{"compound": "CsRbIn2Cl6", "space_group": "Cm, monoclinic", "method": "r2SCAN", "unit cell volume (20 atoms) [Å³]": 744.2}
{"compound": "Ca6Mg2N", "space_group": "Fm-3m, cubic", "method": "PBEsol", "conventional cell volume (Z = 4) [Å³]": 1065}
{"compound": "HgCdSeTe", "space_group": "P3m1, trigonal", "method": "PBEsol0", "volume of the conventional unit cell [Å³]": 247.5, "number of formula units Z": 2}
{"compound": "La3B2N4", "space_group": "Immm, orthorhombic", "method": "r2SCAN", "unit cell volume [Å³]": 256.5, "number of atoms in the cell": 18}
{"compound": "Mg3PdGa2Al3", "space_group": "P-62m, hexagonal", "method": "r2SCAN", "unit cell volume (9 atoms) [Å³]": 159.5, "volume per atom [Å³]": 17.73}
{"compound": "FeRuBr6", "space_group": "Cm, monoclinic", "method": "r2SCAN+U+rVV10", "unit-cell volume [Å³]": 439.7, "number of atoms in the cell": 16, "volume per atom [Å³]": 27.48}
{"compound": "WMoSe4", "space_group": "Pmmn, orthorhombic", "method": "CHGNet 0.3.0+D3(BJ) (machine-learned potential)", "unit cell volume [Å³]": 238.7, "number of formula units Z": 2, "volume per atom [Å³]": 19.89}
{"compound": "Zn3Se2S", "space_group": "Imm2, orthorhombic", "method": "r2SCAN+rVV10", "unit cell volume (12 atoms) [Å³]": 256.2}
{"compound": "chalcopyrite CuGaS2", "method": "r2SCAN", "conventional cell volume (16 atoms) [Å³]": 297.5}
{"compound": "Sc2GeHfO7", "space_group": "Cm, monoclinic", "method": "PBEsol", "unit cell volume (22 atoms) [Å³]": 296.2}
{"compound": "SrZn2N2", "space_group": "P-3m1", "method": "r2SCAN", "volume of the unit cell [Å³]": 67.10, "number of atoms in the cell": 5}
{"compound": "Cr3V16O18F2", "space_group": "P-1", "method": "r2SCAN+U", "volume of the conventional unit cell (39 atoms) [Å³]": 410.3, "volume per atom [Å³]": 10.52}
{"compound": "KNbO2", "space_group": "P6_3/mmc, hexagonal", "method": "PBE", "volume of the unit cell [Å³]": 103.3, "number of atoms in the cell": 8}
{"compound": "CuNi2PtO5", "space_group": "Cm, monoclinic", "method": "r2SCAN+U", "cell volume V [Å³]": 1524, "number of atoms in the cell": 144}
{"compound": "AuAgBr6", "space_group": "P312, trigonal", "method": "rMS-RPBEl", "unit cell volume (8 atoms) [Å³]": 244.4, "volume per atom [Å³]": 30.55}
{"compound": "Co2PdFe2", "space_group": "C2/m, monoclinic", "method": "EAM (force field)", "conventional cell volume [Å³]": 119.3, "number of formula units Z": 2}
{"compound": "BeCdHgSe3", "space_group": "Cm, monoclinic", "method": "HSE06", "unit cell volume [Å³]": 294.2, "number of formula units Z": 2, "volume per atom [Å³]": 24.52}
{"compound": "Pb2In2STe4", "space_group": "R3m, rhombohedral", "method": "rVV10", "unit-cell volume (hexagonal axes, 27 atoms) [Å³]": 881.9}
{"compound": "FeRuPt4", "space_group": "Cmmm, orthorhombic", "method": "HSEsol", "remark": "doubtful", "unit cell volume [Å³]": 170.1, "number of atoms in the cell": 12}
{"compound": "SrH4O2BrCl", "space_group": "Cm, monoclinic", "method": "HSEsol", "volume of the unit cell [Å³]": 338.4, "number of formula units Z": 2}
{"compound": "PbV2O6", "space_group": "P-31m, trigonal", "method": "HSE12s", "cell volume V (Z = 1) [Å³]": 112.3}
{"compound": "NaO2F2", "space_group": "C2/m, monoclinic", "method": "PBEsol", "conventional cell volume (Z = 2) [Å³]": 132.0}
{"compound": "Cd3MgZn2O6", "space_group": "P31m, trigonal", "method": "PBEsol", "volume of the conventional unit cell [Å³]": 166.2, "number of atoms in the cell": 12}
{"compound": "LiYPdSn", "space_group": "F-43m, cubic", "method": "MS2", "unit cell volume (Z = 4) [Å³]": 298.3}
{"compound": "NbW3Se7Te", "space_group": "P3m1, trigonal", "method": "rVV10", "cell volume V [Å³]": 267.8, "number of atoms in the cell": 12, "volume per atom [Å³]": 22.32}
{"compound": "V2Mn4Al3", "space_group": "P-3m1, trigonal", "method": "r2SCAN", "volume of the unit cell [Å³]": 125.2, "number of atoms in the cell": 9}
{"compound": "Au3Cu", "space_group": "P63/mmc", "method": "r2SCAN+rVV10", "unit-cell volume (Z = 2) [Å³]": 127.0}
{"compound": "Ti2C", "space_group": "P-31m, trigonal", "method": "PET-OMat-S (machine-learned potential)", "unit cell volume [Å³]": 117.6, "number of formula units Z": 3, "volume per atom [Å³]": 13.07}
{"compound": "alpha-SnO", "space_group": "P4/nmm, tetragonal", "method": "PET-MAD (a learned potential that was trained on r2SCAN), at its own relaxed structure and not DFT's", "volume of the unit cell [Å³]": 74.60, "number of atoms in the cell": 4}
{"compound": "Ba2SrSeO6", "space_group": "Fm-3m, cubic", "method": "PBEsol", "volume of the unit cell (Z = 4) [Å³]": 581.1, "volume per atom [Å³]": 14.53}
{"compound": "BaNiSn", "space_group": "C2/m", "method": "r2SCAN", "volume of the conventional unit cell (Z = 4) [Å³]": 336.0}
{"compound": "Ba3SnO4", "space_group": "Pmn2_1, orthorhombic", "method": "r2SCAN", "unit cell volume (16 atoms) [Å³]": 324.5, "volume per atom [Å³]": 20.28}